{"formula": "R-3m CuRhO2(10-14) on I-42d AgAlTe2(101)", "xc": "r2SCAN+rVV10", "shortest distance across [Å]": 1.77}